DFT results

crystal	symmetry	functional	result
monoclinic zinc tungstate	-	r²SCAN	unit-cell volume 131.5 Å³; number of formula units Z 2
CuAu-ordered GaAlN2	P-4m2	r²SCAN	unit-cell volume (4 atoms) 43.60 Å³; volume per atom 10.90 Å³